Simulation summary

Co1 La1 Sc3 [Pm-3m] by r2SCAN meta-GGA -> reflectance (λ = 450 nm) 60 %, reflectance (λ = 550 nm) 54 %, reflectance (λ = 633 nm) 52 %, reflectance (λ = 650 nm) 51 %
In13 Mg3 [P4/mmm] by r2SCAN meta-GGA -> reflectance (λ = 450 nm) 90 %, reflectance (λ = 550 nm) 91 %, reflectance (λ = 633 nm) 92 %, reflectance (λ = 650 nm) 92 %